Simulation summary

r²SCAN+U+rVV10 predicts that MnPdO4 in C2/m has an elastic constant C44 of 112 GPa, an elastic constant C55 of 74.3 GPa, an elastic constant C66 of 36.6 GPa, an elastic constant C15 of -42.5 GPa, an elastic constant C25 of -18.2 GPa and an elastic constant C35 of -95.4 GPa.
r2SCAN meta-GGA predicts that Ca3PtAg2 in Cmmm, #65 has an elastic constant C11 of 82.2 GPa, an elastic constant C12 of 31.9 GPa, an elastic constant C13 of 37.3 GPa, an elastic constant C22 of 81.6 GPa, an elastic constant C23 of 37.0 GPa and an elastic constant C33 of 67.3 GPa.
r2SCAN meta-GGA gives V4W4Mo3 in C2/m, #12 an elastic constant C44 of 116 GPa, an elastic constant C55 of 118 GPa, an elastic constant C66 of 105 GPa, an elastic constant C15 of 22.4 GPa, an elastic constant C25 of -28.0 GPa and an elastic constant C35 of 7.2 GPa.
r²SCAN+rVV10 gives SrAl2Se2S2 in Cccm an elastic constant C11 of 117 GPa, an elastic constant C12 of 20.1 GPa, an elastic constant C13 of 23.8 GPa, an elastic constant C22 of 64.0 GPa, an elastic constant C23 of 19.9 GPa and an elastic constant C33 of 62.6 GPa.
r2SCAN meta-GGA gives BaSrTaN3 in C2/c, #15 (remark: elastically unstable) an elastic constant C11 of 187 GPa, an elastic constant C12 of 62.7 GPa, an elastic constant C13 of 41.3 GPa, an elastic constant C22 of 172 GPa, an elastic constant C23 of 66.9 GPa and an elastic constant C33 of 220 GPa.
r2SCAN meta-GGA gives Ni2Al2Si in P-3m1, #164 an elastic constant C11 of 296 GPa, an elastic constant C12 of 124 GPa, an elastic constant C13 of 77.4 GPa, an elastic constant C33 of 323 GPa, an elastic constant C44 of 116 GPa and an elastic constant C14 of -8.7 GPa.
r²SCAN+U gives GaHfMoO6 in P42nm, #102 an elastic constant C11 of 302 GPa, an elastic constant C12 of 196 GPa, an elastic constant C13 of 166 GPa, an elastic constant C33 of 418 GPa, an elastic constant C44 of 109 GPa and an elastic constant C66 of 198 GPa.
r²SCAN+rVV10 gives BaPtSb in I41md, #109 an elastic constant C11 of 99.3 GPa, an elastic constant C12 of 44.3 GPa, an elastic constant C13 of 58.2 GPa, an elastic constant C33 of 137 GPa, an elastic constant C44 of 28.3 GPa and an elastic constant C66 of 32.6 GPa.
r2SCAN meta-GGA predicts that Y4GeAs2Se in P2/m has an elastic constant C44 of 65.3 GPa, an elastic constant C55 of 64.8 GPa, an elastic constant C66 of 52.4 GPa, an elastic constant C15 of -18.6 GPa, an elastic constant C25 of 18.8 GPa and an elastic constant C35 of -2.5 GPa.
r2SCAN meta-GGA gives Ir2PtGe4 in C2/m, #12 an elastic constant C11 of 200 GPa, an elastic constant C12 of 91.3 GPa, an elastic constant C13 of 77.8 GPa, an elastic constant C22 of 200 GPa, an elastic constant C23 of 120 GPa and an elastic constant C33 of 271 GPa.
r2SCAN meta-GGA gives ordered In0.3Ga0.7 in C2/m, #12 an elastic constant C11 of 54.2 GPa, an elastic constant C12 of 48.8 GPa, an elastic constant C13 of 33.4 GPa, an elastic constant C22 of 74.8 GPa, an elastic constant C23 of 43.9 GPa and an elastic constant C33 of 72.2 GPa.
r2SCAN meta-GGA predicts that Sc4CSeS2 in P2/m, #10 has an elastic constant C11 of 201 GPa, an elastic constant C12 of 50.5 GPa, an elastic constant C13 of 63.6 GPa, an elastic constant C22 of 222 GPa, an elastic constant C23 of 64.7 GPa and an elastic constant C33 of 201 GPa.